Simulation summary

Task: estimate the DFT (r2SCAN) result for VMoP (Pnma).
Answer: ⟨V_Bader⟩(V) 9.7 Å^3, ⟨V_Bader⟩(Mo) 14.4 Å^3 and ⟨V_Bader⟩(P) 15.5 Å^3

Task: estimate the r2SCAN+rVV10 result for Cs₂BaPb₂S₄ (C2/m).
Answer: E_hull 8 meV/atom, E_coh 3.77 eV per atom, D_calc 5.09 g/cm3 and heat of formation with spin-orbit effects included -1.259 eV per atom

Q: What does DD-PBE0 give for 15R-SiC (R3m)?
A: The computed minimum direct band gap is 4.308 eV.
In experiments on SiC (cubic, F-43m), the smallest direct gap is 6.0 eV (300 K).

Task: estimate the DFT (r2SCAN) result for hollandite BaRu₆O₁₂ (P4/n).
Answer: vibrational Helmholtz energy A_vib at 50 K 70 meV/atom, vibrational Helmholtz energy A_vib at 100 K 68 meV/atom, vibrational Helmholtz energy A_vib at 200 K 60 meV/atom, vibrational Helmholtz energy A_vib at 298 K 45 meV/atom, vibrational Helmholtz energy A_vib at 600 K -36 meV/atom and vibrational Helmholtz energy A_vib at 1000 K -199 meV/atom

Q: What does DFT (r2SCAN) give for Y₆PtAs₂S₃ (C2/m)?
A: The spectral position of the reflectivity minimum is 570 nm and the reflectivity at the bottom of the spectral dip is 23 %.

Q: What does r2SCAN+rVV10 shifted to the HSE06 gap give for Li₂CaCeTe₄ (P2/m)?
A: The refractive index n for 589 nm light polarised normal to (001) is 3.71, the refractive index along the b axis at 589 nm is 3.88 and the refractive index along the a axis at 589 nm is 4.03.

Task: estimate the r2SCAN+U result for CrNbO4 (C2/m) (at 600 K).
Answer: frequency ω at which the normalized cumulative κ_L reaches 50% 82 cm^-1 and frequency ω at which the normalized cumulative κ_L reaches 90% 298 cm^-1

Q: What does DFT (r2SCAN) give for Hf₂NbZn₂ (C2/m)?
A: The Nb quadrupolar coupling constant C_Q (absolute value) is 86.6 MHz, the highest nuclear quadrupole resonance frequency of niobium is 14.4 MHz, the main component V_zz of the EFG tensor at Zn is 4.90 ×10²¹ V/m², the (V_xx − V_yy)/V_zz at the Zn site is 0.56, the Zn quadrupolar coupling constant C_Q (absolute value) is 14.5 MHz and the highest nuclear quadrupole resonance frequency of zinc is 4.12 MHz.

Q: What does DFT (r2SCAN) give for Ag₆SiF₁₂ (R-3)?
A: The DOS at the Fermi level is 0.40 per eV per atom.

Task: estimate the r2SCAN+rVV10 result for CdZnPb2As4 (I-4).
Answer: D_calc 6.65 g/cm3, energy relative to competing phases 104 meV/atom, E_coh 2.74 eV per atom and DOS at E_F 0.02 per eV per atom

Q: What does r2SCAN and r2SCAN+rVV10 give for ordered Mg₀.₅Zn₀.₅Te (P-4m2)?
A: The static dielectric constant ε_0 is 8.8.

Task: estimate the DFT (r2SCAN) result for Ba₃Hf₂O₅S₂ (I4/mmm).
Answer: incompressibility 98 GPa

Task: estimate the DFT (PBEsol) result for the (100) face of GdScGe (I4/mmm) (4.2 Å thin film).
Answer: highest spin moment of any atom 7.147 Bohr magnetons

Q: What does r2SCAN shifted to the HSE06 gap give for NaCuCdSe2 (P2/c)?
A: The static refractive index n(0) is 2.41, the clamped-ion dielectric permittivity ε(∞) is 5.79, the refractive index at 589 nm is 2.59, the Δn (long-wavelength limit) is 0.110, the birefringence at 589 nm is 0.152 and the E_onset (direct absorption, α = 1/μm) is 3.14 eV.

Task: estimate the GW (G0W0 from r2SCAN) result for TeS₂ (C2).
Answer: computed E_gap 1.98 eV

Q: What does DFT (r2SCAN) give for K₂AcLaSe₄ (P2/m)?
A: The heat of formation is -2.10 eV per atom.